huanzalaite (magnesium wolframate) by r2SCAN → elongation of the Wulff polyhedron 1.086, flatness of the crystal's equilibrium form 1.47, largest {hkl} Wulff area fraction 24 %, ⟨γ⟩_Wulff 0.88 J/m², formation energy at a particle size of 5 nm -2.586 eV atom⁻¹, particle sphericity from the Wulff construction 0.90
magnesium metasilicate ilmenite, C at the O position ($\mathrm{C_{O}}$), 1 out of 42 by r²SCAN+D4 (remark: doubtful: the cell isn't fully relaxed) → substitutional energy 9.4 eV
Ca$_{8}$ZnGa$_{2}$ [C2/m, No. 12] by r2SCAN → L* 79, CIE a* -1, b* (CIELAB color) -2, metric chroma C*$_{ab}$ 2
(10$\bar{1}$0)-oriented Nd$_{3}$MgAlS$_{7}$ surface [P6$_{3}$, No. 173] by r2SCAN → surface energy 0.8 J/m²
Ba$_{5}$Ag [P4/mmm, No. 123] by r2SCAN → number of electrons in occupied 5p states per Ba atom 6.0, centroid of the occupied Ba 5p PDOS (E$_{F}$ = 0) -14.64 eV, number of electrons in occupied 4d states per Ag atom 9.9, centroid of the occupied Ag 4d PDOS (E$_{F}$ = 0) -4.70 eV
NiTi4O4(PO4)4 [P21/c] by r²SCAN+U → electron effective mass m$_{n}$* (density of states) 9.0 m₀, effective density of states at the conduction band edge at room temperature 6.8e+20 cm^-3, energy of the next same-spin conduction band above the lowest conduction band 0.00 eV, energy of the opposite-spin conduction band minimum above the CBM 2.35 eV, hole mass 3.6 m₀, density-of-states mass m$_{d}$* for holes 2.2 m₀
YBiTe$_{3}$ [P2$_{1}$/m, No. 11] by r²SCAN+rVV10 → dE_g/dP -65.7 meV/GPa, calculated dE_g/d ln V 1.82 eV, B 27.6 GPa
SnAsSe4 [C2/m] by r²SCAN+rVV10 → product of resistivity and electron mean free path along the least favourable axis 81.8 ×10⁻¹⁶ Ω m²
monoclinic GdZrO₄ [C2/m] by PET-OMat, harmonic, on a structure that the potential relaxed and DFT didn't → frequency of the softest zone-centre optic mode with a machine-learning interatomic potential (negative when imaginary) 82 1/cm, highest Γ-point phonon frequency without LO-TO splitting (machine-learning potential) 904 1/cm, MLIP-predicted frequency of the softest cell-doubling mode (negative for an unstable mode) 62 1/cm, wavenumber of the largest imaginary mode from a machine-learned force field (written as negative, 0 if absent) 0 1/cm, highest phonon wavenumber calculated with a machine-learning force field 904 1/cm, mean phonon frequency ⟨ω⟩ (MLIP) 331 1/cm
Ca$_{2}$In$_{2}$O$_{5}$ [Pnma, No. 62] by r2SCAN → energy separation between the two highest valence bands 0.00 eV
Na$_{2}$BiPuO$_{6}$ [R3, No. 146] by r2SCAN → in-plane (ab) electron effective mass 6.7 m₀, effective electron mass in the c direction 5.0 m₀
ZrVFe [Imma, No. 74] by r2SCAN → Bader volume averaged over Zr sites 15.2 Å³, Bader volume averaged over V sites 14.5 Å³, Bader volume averaged over Fe sites 17.7 Å³
Ta$_{6}$Mo [R$\bar{3}$m, No. 166] by r2SCAN → L* 74, CIE a* 1, b* (CIELAB color) -1, metric chroma C*$_{ab}$ 2
Ca$_{2}$Au$_{3}$ [P$\bar{3}$m1, No. 164] by HSE06 → wavenumber of the lowest-lying optical phonon at the Brillouin zone centre (negative if imaginary) 29.97 1/cm
Zr2TiPt4Si4 [Immm], +2.4% uniaxial strain along [010], other dimensions held by PBEsol+DMFT → maximum long-time d-shell magnetic moment in the paramagnetic phase 0.270 μ_B, maximum short-time (τ = 0) d-shell moment 1.636 μ_B, QP mass enhancement 1.127
Sc2Ir4GaSi3 [P-4m2] by r2SCAN → reflectance at 450 nm 48 %, reflectance at 550 nm 46 %, reflectance at 633 nm 52 %, reflectance at 650 nm 54 %
Y$_{3}$IrTe$_{2}$ [Immm, No. 71] by r²SCAN+rVV10 → elastic stiffness constant C$_{11}$ 117 GPa, elastic stiffness constant C$_{12}$ 32.6 GPa, elastic stiffness constant C$_{13}$ 56.3 GPa, elastic stiffness constant C$_{22}$ 151 GPa, elastic stiffness constant C$_{23}$ 41.9 GPa, elastic stiffness constant C$_{33}$ 101 GPa
Y$_{4}$HfC$_{9}$ [I4/mmm, No. 139] by r2SCAN → ΔE$_{f}$ -0.4 eV atom⁻¹
Mn$_{2}$Ni$_{3}$Ge [P6$_{3}$/mmc, No. 194] by PBEsol → wavenumber of the lowest-lying optical phonon at the Brillouin zone centre (negative if imaginary) 59.85 1/cm
CaRhSn$_{3}$ [I4mm, No. 107] by PBEsol → average volume per atom 25 A^3/atom
Ag2BeGeO4 [I-4] by r2SCAN → density ρ 6.37 g/cc, formation energy ΔE$_{cp}$ relative to the most competing phases 19 meV/atom, cohesive energy E$_{c}$ 4.57 eV atom⁻¹
FrBr$_{2}$ [I4/mmm, No. 139] by r²SCAN+rVV10 → Br–Br nearest-neighbor distance 2.50 angstrom, nearest-neighbour Fr–Br distance 3.64 angstrom
Mn$_{2}$BrCl$_{4}$ [Fdd2, No. 43] by r²SCAN+U+rVV10 → number of electrons in occupied 3d states per Mn atom 5.1, centroid of the occupied Mn 3d PDOS (E$_{F}$ = 0) -3.62 eV, number of electrons in occupied 4p states per Br atom 5.4, centroid of the occupied Br 4p PDOS (E$_{F}$ = 0) -2.04 eV, number of electrons in occupied 3p states per Cl atom 5.5, centroid of the occupied Cl 3p PDOS (E$_{F}$ = 0) -2.60 eV
β′-MgAg by revPBE → elastic constant C$_{33}$ 74.4 GPa, elastic constant C$_{44}$ 45.5 GPa, elastic constant C$_{66}$ 45.5 GPa [experiment: C44 = 48 GPa (B2, single crystal, 298 K)]
Ba$_{2}$CPNI$_{2}$ [Cm, No. 8] by evGW0+BSE → median optical transition energy 6.908 eV
Ag$_{2}$HgSnTeSe$_{3}$ [P1, No. 1] by HSE06 with spin-orbit coupling → overall weight of one spin axis in the VB-edge spin texture with the HSE06 hybrid functional 96 %, HSE06 spin splitting at the conduction band minimum 15 meV, coefficient of the k-linear term in the conduction-band-edge spin splitting calculated with HSE06 1.35 eV Å, Rashba-like share of the spin pattern at the bottom of the conduction band (HSE06 hybrid functional) 94 %, fraction of the CBM spin texture along a single axis (HSE06) 74 %, overall uniaxial spin fraction at the conduction band minimum in HSE06 73 %
Y$_{3}$Mg$_{4}$Cu$_{4}$ [Immm, No. 71] by r2SCAN → average Bader charge of Y 1.52 e, average Bader charge of Mg 1.32 e, average Bader charge of Cu -2.46 e
Zr$_{5}$Ru [P4/mmm, No. 123], Y at the Zr position ($\mathrm{Y_{Zr}}$) (site 3 of 3), 1 out of 20 by HSE06 → substitutional energy 0.6 eV
Ga$_{3}$PTe$_{3}$ [Cm, No. 8] by HSE06 + SOC → undoped Seebeck coefficient along the best-conducting direction at 600 K 59 μV K⁻¹, undoped Seebeck coefficient along the best-conducting direction at 900 K 57 μV K⁻¹, Seebeck coefficient α without doping (second most conductive axis, T = 300 K) -478 μV K⁻¹, Seebeck coefficient α without doping (second most conductive axis, T = 600 K) -347 μV K⁻¹, Seebeck coefficient α without doping (second most conductive axis, T = 900 K) -306 μV K⁻¹
CaMg2SbAs [P3m1] by r²SCAN+rVV10 and r²SCAN (remark: signs depend on the cell's orientation) → piezoelectric stress constant (e$_{15}$) -0.06 C/m2, piezoelectric stress constant (e$_{22}$) 0.06 C/m2, piezoelectric stress constant (e$_{31}$) -0.03 C/m2, piezoelectric stress constant (e$_{33}$) -0.02 C/m2
Tl$_{4}$CdPu$_{3}$O$_{12}$ [Im$\bar{3}$m, No. 229] by r2SCAN → magnetic moment at the Pu site 2.01 μ_B
AuSiAs [C2, No. 5], at T = 600 K by r2SCAN → cubic force at classical thermal amplitudes (% of harmonic) 21, percentage contribution of four-phonon processes to the scattering of heat-carrying phonons 15, percentage of κ$_{lat}$ carried by phonon coherences 0.00